{"compound": "tetragonal La2Pd2Sn", "space_group": "P4/mbm", "method": "r²SCAN", "net magnetic moment [μB/formula unit]": 0.00}
{"compound": "rhombohedral CdMnO2", "space_group": "R-3m", "method": "r2SCAN+U", "net magnetic moment [μB/formula unit]": 0.00}
{"compound": "orthorhombic Ti2TaRuO8", "space_group": "Immm", "method": "GGA-PBEsol", "remark": "another spin order may be lower", "net magnetic moment [μB/formula unit]": 0.77}
{"compound": "hexagonal CuFeP", "space_group": "P-62m", "method": "WC", "remark": "another spin order may be lower", "net magnetic moment [μB/formula unit]": 1.86}
{"compound": "g-C3N4", "space_group": "P-6m2", "method": "r2SCAN+rVV10", "net magnetic moment [μB/formula unit]": 0.00}
{"compound": "monoclinic Pr7Nb8VO32", "space_group": "C2", "method": "r²SCAN", "remark": "4f moments left out; the magnetic order is undecided", "net magnetic moment [μB/formula unit]": 2.00}
{"compound": "hexagonal AlHf4N3", "space_group": "P63/mmc", "method": "revTPSS", "net magnetic moment [μB/formula unit]": 0.00}
{"compound": "tetragonal tungsten bronze Ba3Nb5O15", "method": "r²SCAN", "net magnetic moment [μB/formula unit]": 0.00}
{"compound": "tetragonal MgGd2Pd2", "space_group": "P4/mbm", "method": "PBE+U", "remark": "other calculations of this phase find no net moment", "net magnetic moment [μB/formula unit]": 14.89}
{"compound": "Co3Sn2Pd2Ni", "space_group": "P-4m2", "method": "revTPSS", "remark": "another spin order may be lower", "net magnetic moment [μB/formula unit]": 4.47}
{"compound": "hexagonal EuNi4Cu", "space_group": "P63/mmc", "method": "r²SCAN", "net magnetic moment [μB/formula unit]": 5.20}
{"compound": "cubic Hf6PbSn", "space_group": "Pm-3", "method": "GGA-PBEsol", "net magnetic moment [μB/formula unit]": 0.00}